zinc-blende BP (F-43m), O on P's site, in the growth that favours it most; r²SCAN with HSE06 band edges; energy of defect formation with the Fermi level at the gap centre 4.38 eV
Pt2RhSb (P4/mmm, #123); r2SCAN meta-GGA; 400–700 nm absorption cross section per volume of a sphere in water in the small-particle limit 8.6 μm²/μm³; 700–1350 nm absorption cross section per volume of a sphere in water in the small-particle limit 2.1 μm²/μm³
PtScF6 (P-1, #2); r2SCAN meta-GGA; E_above_hull 81 meV/atom; crystal binding energy relative to isolated atoms 4.61 eV atom⁻¹; ρ_calc 5.31 g cm⁻³; formation energy per atom including spin-orbit coupling -2.752 eV atom⁻¹
a-Si0.56W0.44; r2SCAN meta-GGA (remark: a learned potential made the glass); vibrational specific heat (harmonic, T = 100 K) 0.126 J/g·K; vibrational specific heat (harmonic, T = 150 K) 0.172 J/g·K; vibrational specific heat (harmonic, T = 200 K) 0.200 J/g·K; vibrational specific heat (harmonic, T = 250 K) 0.217 J/g·K; vibrational specific heat (harmonic, T = 300 K) 0.228 J/g·K; vibrational specific heat (harmonic, T = 400 K) 0.240 J/g·K
Ca6Rh2Au (Immm, #71); r2SCAN meta-GGA; 4d orbital population per Rh atom (occupied states) 9.0; Rh 4d-band center vs. EF (occupied states) -1.88 eV; 5d orbital population per Au atom (occupied states) 9.8; Au 5d-band center vs. EF (occupied states) -4.45 eV
InGaAlN3 (Cm, #8), (010) plane strained biaxially by +0.8%; DFT (PBEsol); strain energy 1.566 meV/atom; average in-plane stress (tensile positive) 2.901 GPa
C14H9Cl2NO5 (P-1); r²SCAN+rVV10; me* 39.00 mₑ
Li2PdAg (Fm-3m, #225); r2SCAN meta-GGA; V/N 14.0 Å³/atom
Ti3SnO (Pm-3m, #221); AM05; calculated energy gap 0.00 eV
HgZn3(CO3)4 (R32, #155); r²SCAN+SOC; valence-band spin-splitting energy 0.00 meV; conduction-band spin splitting 0.00 meV
Mo2AlB2 (Pmmn, #59); r2SCAN meta-GGA; ρ_calc 7.23 g cm⁻³; crystal binding energy relative to isolated atoms 5.92 eV atom⁻¹; Fermi-level density of states 0.278 per eV per atom
Sc4SiAsSe2 (P2/m, #10); r2SCAN meta-GGA; elastic stiffness constant C46 15.3 GPa
Dy3SnC (Pm-3m, #221); r2SCAN meta-GGA; density of states at the Fermi energy including spin-orbit interaction 0.40 per eV per atom
CuAsO2 (C2, #5); r2SCAN meta-GGA; E_above_hull 73 meV/atom; crystal binding energy relative to isolated atoms 4.03 eV atom⁻¹; ρ_calc 4.82 g cm⁻³
Cs3TbTm2Se6 (C2/m, #12); r²SCAN+rVV10; V/N 31.3 Å³/atom
MnPt15Se16 (Fmm2, #42); r2SCAN meta-GGA; shear modulus 24 GPa; Young's modulus of elasticity 66 GPa
(210)-oriented Rh3SnB surface (Pm-3m, #221); r2SCAN meta-GGA; E_surf 1.65 J/m^2
Sc2ZrGaC (P4/mmm, #123); PET-MAD-S 1.6 (machine-learned potential); V/N 17.8 Å³/atom
ZnIn2GeN4 (I-42m, #121), C in an interstitial position; r2SCAN meta-GGA (remark: may include the filling of a band, with the framework broken); binding energy (BE) of one additional C atom -4.22 eV
ErAu3 (Pmmn); r2SCAN meta-GGA; plasma frequency ωp 5.0 eV; Fermi velocity vF (rms) 0.76 ×10⁶ m/s; density of states at the Fermi level for both spins 0.32 per eV per atom; electron-phonon coupling strength 0.33; electron–phonon transport coupling constant λtr 0.33; phonon energy at 50% of the integrated transport EPC strength λtr 8.0 meV
CoMg3In (P4/mmm); HSE06 hybrid DFT; ΔHf 0.30 eV atom⁻¹
(100)-oriented W2RhIr5 surface (Amm2, #38), WRhIr2 termination above WIr3; r2SCAN meta-GGA; work function φ 5.37 eV
ferroelectric lithium tantalate, ε_[1-100] = -1%, uniaxial; r2SCAN meta-GGA; calculated direct band gap 4.305 eV [experiment: unstrained LiTaO3 (R3c): smallest direct gap = 4.9 eV (298 K)]
Al2B3As3Sb2 (Imm2, #44); HSE06 hybrid DFT (remark: doubtful: it includes the strain energy of another functional's geometry); ΔHf 0.10 eV atom⁻¹